First-principles data

Within r2SCAN+rVV10, WMoTe3Se (P3m1) is found to have a constant-volume heat capacity at 50 K of 44.4 J/(mol K), a constant-volume heat capacity at 100 K of 96.6 J/(mol K), a constant-volume heat capacity at 200 K of 132.0 J/(mol K), a constant-volume heat capacity at 298 K of 141.0 J/(mol K), a constant-volume heat capacity at 600 K of 147.6 J/(mol K) and a constant-volume heat capacity at 1000 K of 148.8 J/(mol K).